{"formula": "InZnRhBa", "sg": "R3m", "xc": "r²SCAN", "Ba-site Vzz [×10²¹ V/m²]": -13.3, "EFG asymmetry (Ba)": 0.00, "size of the Ba NMR quadrupolar coupling CQ [MHz]": 75.9, "highest-frequency Ba NQR line [MHz]": 37.9, "Rh-site Vzz [×10²¹ V/m²]": 3.47, "EFG asymmetry (Rh)": 0.00}
{"formula": "Sn2HfS6", "sg": "C2/m", "xc": "TM", "strong optical absorption onset E_onset at 10 μm⁻¹ [eV]": 2.169, "reflectance R at λ = 589 nm [%]": 30.96, "RI at 589 nm": 3.458, "k at 589 nm": 0.400, "RI at 193 nm": 2.475, "k at 193 nm": 2.542}
{"formula": "Fd-3m ZnAl2O4(111) on P63/mmc MoSe2(0001)", "xc": "r2SCAN+rVV10", "minimum atom–atom distance between film and substrate [Å]": 2.38}
{"formula": "trigonal Sc2C (0001) deposited on tetragonal AgGaSe2 (101)", "xc": "r2SCAN+rVV10", "remark": "this method failed a lab check: work of separation", "ideal work of separation (W_sep) [J m-2]": 2.37}
{"formula": "RuP3", "sg": "P-1", "xc": "HSE", "calculated minimum direct band gap [eV]": 2.14, "calculated band gap in the presence of spin-orbit coupling [eV]": 1.96, "ρ [g/cm^3]": 5.36, "decomposition energy ΔEd (compound minus competing phases) [meV per atom]": -13}
{"formula": "RhMnAs6", "sg": "C2/m", "xc": "r²SCAN", "largest local spin moment inside an integration sphere [Bohr magnetons]": 2.97, "splitting between spin-up and spin-down bands averaged over the top 1 eV of filled states [eV]": 0.078, "avg. spin splitting (CBM to CBM + 1 eV) [eV]": 0.13, "maximal spin polarization P of the charge current [%]": 11, "energy difference E_non-AM − EAM between the most stable non-altermagnetic and altermagnetic orders [meV per magnetic atom]": 64}
{"formula": "pentlandite-type RuCo8S8", "xc": "r²SCAN", "bulk modulus B0 [GPa]": 125}
{"formula": "AlGaMnO4", "sg": "Cmcm", "xc": "r2SCAN with spin–orbit coupling", "magnetocrystalline anisotropy K [MJ/m³]": 0.052, "E_MCA [meV per magnetic atom]": 0.026}
{"formula": "GaFe", "sg": "Pmna", "xc": "PBEsol+DMFT at 600 K with a fixed double counting, paramagnetic", "DMFT spectral gap in the paramagnetic state [eV]": 0.0, "DFT+DMFT mass enhancement factor": 4.31, "DMFT Sommerfeld coefficient per mole of formula units [mJ/(mol K²)]": 38.5, "maximum instantaneous local moment along a single axis (DMFT) [Bohr magnetons]": 2.19, "DMFT long-time local moment along one axis in the paramagnetic state, maximum over sites [Bohr magnetons]": 1.56}
{"formula": "VAgK2Cl6", "sg": "P-3m1", "case": "(10-10)-oriented surface, 17.8 Å slab", "xc": "r²SCAN", "⟨dNN⟩ [Å]": 2.592, "height difference between the highest and lowest nuclei in the film [Å]": 16.00, "minimum distance between any two atoms [Å]": 2.385}
{"formula": "Ca3SbP", "sg": "C2/m", "xc": "r2SCAN+rVV10", "per-atom electron population of the occupied Sb(5s) states": 1.8, "barycentre of the filled part of the Sb 5s band referenced to the valence band edge Ev [eV]": -8.61, "per-atom electron population of the occupied Sb(5p) states": 4.9, "barycentre of the filled part of the Sb 5p band referenced to the valence band edge Ev [eV]": -1.71, "per-atom electron population of the occupied P(3p) states": 4.9, "barycentre of the filled part of the P 3p band referenced to the valence band edge Ev [eV]": -1.81}
{"formula": "Mo2WSe6", "sg": "P-6m2", "xc": "r2SCAN+rVV10", "ab-plane hole mass [m_0]": 0.90, "mh* (∥ c) [m_0]": 7.0}
{"formula": "HfLaPO6", "sg": "P312", "case": "fixed LaHfSbO6 cell", "xc": "GGA-PBEsol", "elastic stiffness c13 [GPa]": 27.91, "elastic stiffness c33 [GPa]": 121.1, "elastic stiffness c44 [GPa]": 28.02, "isotropic Poisson ratio (VRH)": 0.284, "aggregate compressional wave velocity VP [km s⁻¹]": 4.929, "transverse sound velocity vt of the polycrystalline aggregate [km s⁻¹]": 2.707}
{"formula": "Pd2Sc2Ca", "sg": "P4/mbm", "xc": "r²SCAN", "ħω_p [eV]": 3.27, "rms Fermi velocity ⟨v_F²⟩^(1/2) [×10⁵ m/s]": 3.43, "figure of merit ρ0λ [×10⁻¹⁶ Ω m²]": 16.7, "lowest plasma frequency ωp [eV]": 3.21, "maximum Drude plasma frequency [eV]": 3.30, "product of resistivity and electron mean free path along the most favourable axis [×10⁻¹⁶ Ω m²]": 16.0}
{"formula": "Mo3V13", "sg": "Amm2", "xc": "r²SCAN", "electronic DOS at the Fermi energy [per eV per atom]": 1.22}
{"formula": "LaCN2F", "sg": "Cmcm", "case": "(010)-oriented surface, F termination above La, 2 N and 2 C, from the bulk band edges", "xc": "HSE", "conduction band minimum below the vacuum level [eV]": 2.83}
{"formula": "potassium perbromate", "sg": "Pnma", "xc": "r²SCAN", "E(VB) − E(VB−1) [eV]": 0.00}
{"formula": "Ruddlesden-Popper Ba2SnO4", "sg": "I4/mmm", "case": "at 600 K", "xc": "r²SCAN", "κ_lat (a axis) [W/(m·K)]": 3.3, "lattice thermal conductivity along the b axis [W/(m·K)]": 3.3, "κL,c [W/(m·K)]": 2.5}
{"formula": "VNbSb4", "sg": "Cm", "xc": "r²SCAN", "Nb 4d partial density of states at the Fermi level per eV per Nb atom": 0.28, "V 3d partial density of states at the Fermi level per eV per V atom": 0.42, "Sb 5s partial density of states at the Fermi level per eV per Sb atom": 0.007, "Sb 5p partial density of states at the Fermi level per eV per Sb atom": 0.050}
{"formula": "NbSrPSe2", "sg": "P4/mmm", "xc": "WC", "remark": "doubtful: it includes the strain energy of another functional's geometry", "enthalpy of formation [eV atom⁻¹]": -0.87}
{"formula": "Cd2GeS4", "sg": "I-4", "xc": "r²SCAN", "remark": "doubtful", "reciprocal of the direction-averaged inverse hole effective mass [m_0]": 1.188}
{"formula": "CdMgS (Cd content 25%)–Ge heterointerface on a (110) GaAs substrate", "xc": "HSE06 with spin–orbit coupling", "band offset VBM(first layer) − VBM(second layer) [eV]": -2.883, "calculated energy gap of the first layer [eV]": 3.708, "calculated energy gap of the second layer [eV]": 0.711}
{"formula": "ordered ferroelectric HZO", "case": "interstitial silver (Ag_i) diffusion, singly positive", "xc": "r²SCAN", "energy barrier for migration along [1 0 0] [eV]": 1.24, "Em in the (0 1 0) plane (upper bound) [eV]": 1.30, "upper bound for the barrier height of long-range 3-D migration [eV]": 2.34}
{"formula": "Be4ZnTe5", "sg": "I-4m2", "xc": "r2SCAN+rVV10", "calculated Eg [eV]": 2.21}